Simulation summary

We ran SevenNet-0 (machine-learned potential) on Zr7Cr (Cmmm) and found that its cell volume V (16 atoms) is 353.4 Å³.